Simulation summary

PdNi₂Ga (No. 123) / GGA-PBEsol / cell volume V (4 atoms): 48.75 Å³
scheelite-type CaWO₄ / GGA-PBEsol / cell volume V: 306.6 Å³ / number of formula units Z: 4 / volume per atom: 12.77 Å³
GdY₂In₃O₉ (No. 185) / r²SCAN / cell volume V: 424.2 Å³ / number of formula units Z: 2 / volume per atom: 14.14 Å³
Pt₆Zn₂N (No. 225) / r²SCAN / cell volume V (Z = 4): 518.8 Å³ / volume per atom: 14.41 Å³
C₅H₃ClCuNS (No. 14) / r²SCAN+rVV10 / cell volume V: 565.9 Å³ / number of atoms in the cell: 48 / volume per atom: 11.79 Å³
La₂AlSn (No. 38) / r²SCAN / cell volume V: 248.8 Å³ / number of atoms in the cell: 8 / volume per atom: 31.10 Å³
CuMgV₂O₆ (No. 1) / r²SCAN+U / cell volume V (10 atoms): 99.70 Å³
InGaN₂ (No. 156) / r²SCAN / cell volume V: 54.03 Å³ / number of formula units Z: 1
ScPtGa (No. 189) / r²SCAN / cell volume V (Z = 3): 155.2 Å³
half-Heusler ScNiSb / r²SCAN / cell volume V: 224.4 Å³ / number of atoms in the cell: 12
GaAlN₂ (No. 31) / LDA / cell volume V: 171.0 Å³ / number of formula units Z: 4
CsRb₅Cl₂Br₄ (No. 12) / HSE12 / cell volume V (Z = 2): 994.6 Å³